Simulation summary

In3Ga2P4Sb (Cm), (010) surface, 6.2 Å film by HISS (remark: doubtful: it includes the strain energy of another functional's geometry) → E_surf 0.77 J m-2
cubic Ta6InSb (Pm-3, #200), (3 1 2)-oriented surface by DFT-r2SCAN → E_surf 2.15 J m-2
orthorhombic La2Pd6Si (Immm, #71), (0 0 1)-oriented surface by DFT-r2SCAN → E_surf 1.34 J m-2
K2WSe4 (Pnma), (210) surface by r2SCAN+rVV10 → E_surf 0.25 J m-2